monoclinic Na$_{3}$O$_{4}$Rh (space group P2/c, No. 13) by r2SCAN => plasma frequency 1.01 eV, rms Fermi velocity 1.50 ×10⁵ m/s, resistivity times mean free path 80.7 ×10⁻¹⁶ Ω m², lowest plasma frequency 0.04 eV, highest plasma frequency 1.66 eV, resistivity times mean free path along best axis 30.6 ×10⁻¹⁶ Ω m²
Zr4C3 (space group C2/m) by r2SCAN => shear modulus 114 GPa, Young's modulus 282 GPa, Poisson ratio 0.24, density 6.38 g/cm³, hydrostatic bulk modulus 181 GPa, universal anisotropy index 0.08